[r²SCAN] BiVO4 [Pbcn]: conventional cell volume (24 atoms) = 319.3 Å³
[r²SCAN] FeNbTe2 [Pmna, no. 53]: unit cell volume (16 atoms) = 395.5 Å³, volume per atom = 24.72 Å³
[PBEsol] Ag4Cl2IBr [Fmm2, no. 42]: conventional cell volume = 901.9 Å³, number of formula units Z = 4
[r²SCAN+U+rVV10] elpasolite Cs2KCrF6: volume of the conventional unit cell = 709.2 Å³, number of atoms in the cell = 40
[r²SCAN] Cu3Sn [Pm-3m, no. 221]: unit-cell volume = 56.12 Å³, number of atoms in the cell = 4
[HSE06] ZnSnO2 [Pbca, no. 61]: unit cell volume (Z = 8) = 531.2 Å³
[HSE06+D3] antifluorite Li2Te: cell volume = 248.5 Å³, number of atoms in the cell = 12, volume per atom = 20.71 Å³
[revPBE+D3(BJ)] ordered Sb2S0.5Te2.5 [P-1, no. 2]: unit-cell volume = 293.8 Å³, number of atoms in the cell = 10, volume per atom = 29.38 Å³